We ran r²SCAN on the (10-1) surface plane of ZrSc5N6 [C2/m] and found that its surface energy per unit area is 1.43 J/m².
We ran rVV10 on InGaSeTe [P3m1] (remark: without LO-TO splitting) and found that its highest optical phonon frequency at Γ is 237 cm^-1.
When Sn3AlAu4Ba2 [P-4m2] is calculated with r²SCAN, the density is 9.47 g/cc.
When CrYTeO6 [P-31c] (start: r²SCAN) is calculated with DFT (r²SCAN), the energy gap E_g of the r²SCAN calculation used as input to G₀W₀ is 2.89 eV.
When SnGaY [I41md] is calculated with r²SCAN, the ε_2^inter(3 eV) is 16 and the ε_2^inter(5 eV) is 8.4.
When electrons in Ga3AlN4 [Cm] is calculated with PBEsol on HSE06 bands, the highest phonon energy ħω_max is 99 meV.
When the (110) surface plane of Ru2VMg [P4/mmm] (6.3 Å film) is calculated with HSE06, the work function φ is 4.47 eV.
When Mg2SbN3 [C2/c] is calculated with PBEsol, the bulk modulus K is 130 GPa.
When Al3PtNb12 [Pmmm] is calculated with r²SCAN, the formation energy from the elements is -0.30 eV per atom.
We ran r²SCAN on Ni4Mg3Sc [P4/mmm] and found that its ε_2^inter(3 eV) is 12 and its ε_2^inter(5 eV) is 5.5.
When AgTeF5 [C2/c] is calculated with r²SCAN, the effective electron mass in the c direction is 0.17 m0 and the electron effective mass m* parallel to the reciprocal axis a* is 35 m0.
We ran BEEF-vdW on the neutral Al_i defect in AlPtLaO6 [P312] (27-atom cell, from the pure elements) (remark: doubtful: it includes the strain energy of another functional's geometry) and found that its formation enthalpy is -7.48 eV.
When Al2CuIr2NiZr2 [P-4m2] is calculated with r²SCAN, the bare plasma frequency ω_pl is 2.73 eV, the root-mean-square Fermi velocity is 3.66 ×10⁵ m/s, the resistivity–mean free path product (ρλ) is 25.6 ×10⁻¹⁶ Ω m², the minimum plasma frequency is 2.52 eV, the largest intraband plasma frequency is 2.82 eV and the resistivity × MFP along the best axis is 24.6 ×10⁻¹⁶ Ω m².
We ran r²SCAN on Ti7As4 [C2/m] and found that its average QTAIM charge of Ti is 1.06 e and its average QTAIM charge of As is -1.85 e.
We ran r²SCAN on ZnSrOTe [P63mc] and found that its elastic constant C11 is 102 GPa, its elastic constant C12 is 44.8 GPa, its elastic constant C13 is 26.8 GPa, its elastic constant C33 is 75.6 GPa and its elastic constant C44 is 24.0 GPa.
When Ag5IrLa6 [Cmmm] is calculated with r²SCAN, the reflectivity (450 nm) is 46 %, the reflectivity (550 nm) is 55 %, the reflectivity (633 nm) is 48 % and the reflectivity (650 nm) is 47 %.